- Ba$_2$GeO$_4$(0 0 1) [P2$_1$/c, no. 14], top layer Ba, then O: r2SCAN scalar surface stress ½ Tr f (positive if tensile) 0.6 N/m
- SrYBS4 [P21/m], (010) surface, ending in S over SrYBS2: r2SCAN scalar surface stress ½ Tr f (positive if tensile) 0.1 N/m
- CuLa$_2$CsSe$_4$(1 0 0) [Cmcm, no. 63], top layer CuLa2CsSe4, then CuLa2CsSe4: r2SCAN+rVV10 scalar surface stress ½ Tr f (positive if tensile) 0.2 N/m
- CuCaSrSi$_3$(0 1 0) [Fmmm, no. 69], top layer a half layer of SrCa, then CuSi$_3$: r2SCAN scalar surface stress ½ Tr f (positive if tensile) -0.2 N/m